Calculated properties

We ran r²SCAN on AuCe2OP2 (P-1) (T = 600 K) and found that its median group speed of heat-carrying modes in the direction of best heat conduction is 1.5 km/s and its median lifetime of phonons carrying heat along the best-conducting direction is 7.5 ps.

When HgWO4 (mercuric tungstate) (C2/c) (T = 300 K) is calculated with r²SCAN, the median group speed of heat-carrying modes in the direction of best heat conduction is 1.6 km/s and the median lifetime of phonons carrying heat along the best-conducting direction is 12 ps.

When DyNaSe2 (R-3m) (T = 600 K) is calculated with r²SCAN+rVV10, the median group velocity vg of the heat carriers in the most thermally resistive direction is 1.2 km/s and the median heat-carrier lifetime in the least thermally conductive direction is 5.8 ps.

When Cr2MnSe6 (C2/m) (T = 600 K) is calculated with r²SCAN+rVV10, the median group velocity vg of the heat carriers in the most thermally resistive direction is 0.97 km/s and the median heat-carrier lifetime in the least thermally conductive direction is 13 ps.

When NaS2Tb (R-3m) (T = 300 K) is calculated with r²SCAN, the median group speed of heat-carrying modes in the direction of best heat conduction is 1.7 km/s and the median lifetime of phonons carrying heat along the best-conducting direction is 7.9 ps.

When o-silicon diphosphide (Pbam) (T = 300 K) is calculated with r²SCAN+rVV10, the median group speed of heat-carrying modes in the direction of best heat conduction is 3.2 km/s and the median lifetime of phonons carrying heat along the best-conducting direction is 29 ps.

We ran r²SCAN on AuO2Rb (Cmcm) (T = 300 K) and found that its median group speed of heat-carrying modes in the direction of best heat conduction is 3.7 km/s and its median lifetime of phonons carrying heat along the best-conducting direction is 2.4 ps.

When GeSb (C2/m) (at 300 K) is calculated with r²SCAN+rVV10, the median group velocity vg of the heat carriers in the most thermally resistive direction is 0.81 km/s and the median heat-carrier lifetime in the least thermally conductive direction is 40 ps.